{"compound": "MnSAt", "space_group": "Pmmn", "method": "r2SCAN+rVV10", "E_exf [meV Å⁻²]": 19.4, "energy per atom required to isolate a layer from the bulk [meV/atom]": 59, "density of states D(EF) of the free-standing layer [per eV per atom]": 0.66, "work function of the layer [eV]": 5.44, "out-of-plane distance between a layer's outermost nuclei [Å]": 6.19}
{"compound": "ordered zinc-blende In₀.₅Ga₀.₅As", "system": "B interstitial migration, +1 charge state", "method": "hybrid DFT (HSE06)", "Em in the (0 0 1) plane [eV]": 1.10}
{"compound": "Ba₄FeRuO₈", "space_group": "Cmmm", "system": "at 600 K", "method": "r2SCAN+U", "cutoff frequency for 50% of the phonon heat transport [cm-1]": 53, "cutoff frequency for 90% of the phonon heat transport [cm-1]": 201}
{"compound": "Ca₅Al₂Bi₆", "space_group": "Pbam", "system": "(0 1 0) surface, top layer a half layer of CaBi₂, then Ca", "method": "r2SCAN+rVV10", "displacement of surface calcium atoms away from the middle of the slab [Å]": 0.01}
{"compound": "Y₆Pd₅Sn", "space_group": "Cmmm", "method": "DFT (r2SCAN)", "ρλ figure of merit along the worst transport axis [×10⁻¹⁶ Ω m²]": 17.6}
{"compound": "SrGa₂Te₄", "space_group": "Cccm", "system": "valence-band holes", "method": "HSE06+SOC", "Seebeck coefficient at 600 K and a carrier concentration of 1e+18 cm⁻³ [μV/K]": 562, "Seebeck coefficient at 600 K and a carrier concentration of 1e+19 cm⁻³ [μV/K]": 366, "Seebeck coefficient at 600 K and a carrier concentration of 1e+20 cm⁻³ [μV/K]": 189, "Seebeck coefficient at 600 K and a carrier concentration of 1e+21 cm⁻³ [μV/K]": 78}
{"compound": "CaAgScS₃", "space_group": "P2₁/m", "system": "Ho replacing Ca (Ho_{Ca}), in the growth that favours it most", "method": "r2SCAN with HSE06 band edges", "formation energy at the VBM for charge state +1 [eV]": -0.34, "formation energy at the VBM for charge state 0 [eV]": 1.20}
{"compound": "Li₇VAs₄", "space_group": "C2/c", "method": "DFT (r2SCAN)", "energy above the hull (EAH) [meV/atom]": 0.0, "atomization energy per atom [eV atom⁻¹]": 3.04, "density [g/cm^3]": 3.10}
{"compound": "PbUNbO₆", "space_group": "P-31c", "method": "r2SCAN+U", "on-site magnetic moment m_U [μ_B]": 0.90}
{"compound": "Al₀.₈₇₅In₀.₁₂₅P/GaAs heterojunction (substrate: GaAs(001))", "method": "HSE06+SOC", "conduction-band edge of GaAs above that of Al0.875In0.125P [eV]": 0.202, "valence-band edge of Al0.875In0.125P above that of GaAs [eV]": -0.847, "calculated energy gap of Al0.875In0.125P [eV]": 1.949, "calculated energy gap of GaAs [eV]": 1.304}
{"compound": "CaAl₂C₂", "space_group": "P-3m1", "system": "at 2 GPa", "method": "DFT-PBEsol", "lowest ω_opt(Γ) (< 0 if imaginary) [cm-1]": 208.1, "average κL at 300 K [W/m-K]": 29.63, "lattice thermal conductivity perpendicular to the c axis at 300 K [W/m-K]": 34.34, "c-axis κ_lat at 300 K [W/m-K]": 20.20, "mean κ_lat of the monoisotopic crystal at T = 300 K [W/m-K]": 30.44}
{"compound": "Li₄Tb₃ErTe₈", "space_group": "R-3m", "method": "r2SCAN+rVV10", "in-plane (ab) hole effective mass [m_0]": 0.98, "m*h,∥c [m_0]": 0.31}
{"compound": "Ca2CoNbO6", "space_group": "P21/c", "method": "r2SCAN+U", "density [g/cm^3]": 4.94, "energy relative to competing phases [meV/atom]": 20}
{"compound": "Ba2RuNbO6", "space_group": "Fm-3m", "method": "DFT (r2SCAN)", "total magnetic moment per atom [μB per atom]": 0.10}
{"compound": "MgF₂(101) with a tetragonal GeO₂(100) overlayer", "method": "r2SCAN+rVV10", "W_sep [J/m2]": 1.70, "shortest distance across the interface [Å]": 2.00, "interface dipole Δ [eV]": 1.43}
{"compound": "NbNi₉Al₂", "space_group": "P4/mmm", "method": "DFT (r2SCAN)", "N(EF) [per eV per atom]": 0.46}